Simulation summary

| compound | symmetry | case | method | remark | result |
|---|---|---|---|---|---|
| Bi2 Cs2 Pd1 | Cmcm | - | r2SCAN+rVV10 | - | isochoric heat capacity (50 K) 89.0 J/(mol K); isochoric heat capacity (100 K) 112.0 J/(mol K); isochoric heat capacity (200 K) 121.0 J/(mol K); isochoric heat capacity (298 K) 123.0 J/(mol K); isochoric heat capacity (600 K) 124.5 J/(mol K); isochoric heat capacity (1000 K) 124.5 J/(mol K) |
| Ag1 Cl8 Cu2 K3 | P-3m1 | - | r2SCAN+rVV10 | - | energy above hull 66 meV/atom; cohesive energy 3.14 eV/atom; states at Fermi level 0.41 per eV per atom; unenhanced Sommerfeld coefficient 13.4 mJ/(mol K²); density 2.90 g/cm³ |
| amorphous Si60Mg40 oxide | - | - | r2SCAN+rVV10 | a learned potential made the glass | vibrational entropy at 300 K 1.78 k_B per atom; zero-point energy 94.3 meV/atom |
| Fe3 Zr5 | P4/mmm | - | r²SCAN | - | energy above hull 115 meV/atom; cohesive energy 5.30 eV/atom; states at Fermi level 1.00 per eV per atom; unenhanced Sommerfeld coefficient 18.80 mJ/(mol K²); density 7.08 g/cm³ |
| Ag1 Rh4 Te8 | F-43m | - | r2SCAN+rVV10 | - | energy above hull 71 meV/atom; cohesive energy 3.95 eV/atom; states at Fermi level 0.57 per eV per atom; unenhanced Sommerfeld coefficient 17.6 mJ/(mol K²); density 7.49 g/cm³; formation energy with spin-orbit coupling -0.374 eV/atom |
| Ti13Co2 | P-1 | - | r²SCAN | - | energy above hull 97 meV/atom; cohesive energy 4.70 eV/atom; states at Fermi level 1.04 per eV per atom; unenhanced Sommerfeld coefficient 36.9 mJ/(mol K²); density 5.05 g/cm³ |
| WMoRhPt | Pmmm | - | r²SCAN | - | lowest optical phonon at the zone centre (negative if imaginary) 105.7 cm⁻¹; mean linear thermal expansion coefficient at 300 K 7.216 10⁻⁶/K; mean Grüneisen parameter at 300 K 2.468; heat capacity at constant pressure at 300 K 98.32 J/(mol K); entropy at 298.15 K 138.32 J/(mol K) |
| Ge8 Ni7 | P2/m | - | r²SCAN | - | energy above hull 40 meV/atom; cohesive energy 4.45 eV/atom; states at Fermi level 0.33 per eV per atom; unenhanced Sommerfeld coefficient 11.7 mJ/(mol K²); density 8.05 g/cm³ |
| Sr2Ni2GaGe | P4mm | - | PBEsol+DMFT | - | electronic heat capacity coefficient γ 12.414 mJ/(mol K²) |
| C1 Nb1 O1 Zr1 | P4/mmm | - | PBEsol+DMFT | - | electronic heat capacity coefficient γ 3.812 mJ/(mol K²) |
| In1 Ni3 Sn2 | P6/mmm | - | r²SCAN | - | energy above hull 0.0 meV/atom; cohesive energy 4.05 eV/atom; states at Fermi level 0.33 per eV per atom; unenhanced Sommerfeld coefficient 4.68 mJ/(mol K²); density 8.60 g/cm³; formation energy with spin-orbit coupling -0.240 eV/atom |
| KLiTmF5 | P21/c | - | r²SCAN | - | isochoric heat capacity (50 K) 31.2 J/(mol K); isochoric heat capacity (100 K) 83.2 J/(mol K); isochoric heat capacity (200 K) 145.6 J/(mol K); isochoric heat capacity (298 K) 170.4 J/(mol K); isochoric heat capacity (600 K) 191.2 J/(mol K); isochoric heat capacity (1000 K) 196.8 J/(mol K) |
| In2 Ir1 Li1 | Fm-3m | - | GGA-PBEsol | - | lowest optical phonon at the zone centre (negative if imaginary) 127.8 cm⁻¹; mean linear thermal expansion coefficient at 300 K 13.37 10⁻⁶/K; mean Grüneisen parameter at 300 K 2.038; heat capacity at constant pressure at 300 K 96.48 J/(mol K); entropy at 298.15 K 145.68 J/(mol K) |
| Cu2 Se2 Si1 Te2 Zn1 | Fmm2 | - | r²SCAN | - | vibrational entropy (50 K) 42.4 J/(mol K); vibrational entropy (100 K) 114.4 J/(mol K); vibrational entropy (200 K) 223.2 J/(mol K); vibrational entropy (298 K) 296.0 J/(mol K); vibrational entropy (600 K) 431.2 J/(mol K); vibrational entropy (1000 K) 532.0 J/(mol K) |
| RuB | P-6m2 | - | PBEsol+DMFT | - | electronic heat capacity coefficient γ 1.380 mJ/(mol K²) |
| Ce1 Cu1 H4 | Ama2 | - | r²SCAN | - | energy above hull 0.0 meV/atom; cohesive energy 3.30 eV/atom; states at Fermi level 0.05 per eV per atom; unenhanced Sommerfeld coefficient 0.66 mJ/(mol K²); density 5.89 g/cm³ |
| Co3 Ga2 Ti2 | R-3m | - | r²SCAN | - | energy above hull 161 meV/atom; cohesive energy 4.53 eV/atom; states at Fermi level 0.30 per eV per atom; unenhanced Sommerfeld coefficient 4.97 mJ/(mol K²); density 7.29 g/cm³ |
| garnet-type Sr3Cr2Ge3O12 | - | - | r2SCAN+U | - | vibrational entropy (50 K) 16 J/(mol K); vibrational entropy (100 K) 76 J/(mol K); vibrational entropy (200 K) 224 J/(mol K); vibrational entropy (298 K) 358 J/(mol K); vibrational entropy (600 K) 654 J/(mol K); vibrational entropy (1000 K) 894 J/(mol K) |
| Bi4 Co1 P4 Rh3 | P1 | biaxially strained by -3% in the (100) plane | PBEsol+DMFT | - | electronic heat capacity coefficient γ 4.96 mJ/(mol K²) |
| Al15 Hf1 Tb4 | R-3m | - | r²SCAN | 4f levels left out | energy above hull 38 meV/atom; states at Fermi level 0.26 per eV per atom; unenhanced Sommerfeld coefficient 12.4 mJ/(mol K²); density 5.42 g/cm³; formation energy with spin-orbit coupling -0.437 eV/atom |
| Ge1 La1 Pd2 Sb1 | P4/nmm | - | r²SCAN | - | energy above hull 0.0 meV/atom; cohesive energy 4.67 eV/atom; states at Fermi level 0.38 per eV per atom; unenhanced Sommerfeld coefficient 4.50 mJ/(mol K²); density 8.60 g/cm³; formation energy with spin-orbit coupling -0.952 eV/atom |
| Al15 Fe1 Mg8 O32 | R-3m | - | a learned potential, harmonic, at constant volume, on a structure that the potential relaxed and DFT didn't | - | harmonic heat capacity at 298 K by a learned potential 913 J/(mol K) |
| Pa2BeB10 | Cmmm | - | r2SCAN, harmonic | - | ratio of the lowest phonon gap's upper edge to its lower (1 if there is no gap) by r2SCAN 1.88; zero-point energy by r2SCAN 105.7 meV per atom; vibrational entropy at 298 K by r2SCAN 161 J/(mol K) |
| In2 O8 Sn1 Te1 | Cmmm | - | r²SCAN | - | vibrational entropy (50 K) 13 J/(mol K); vibrational entropy (100 K) 55 J/(mol K); vibrational entropy (200 K) 146 J/(mol K); vibrational entropy (298 K) 227 J/(mol K); vibrational entropy (600 K) 403 J/(mol K); vibrational entropy (1000 K) 548 J/(mol K) |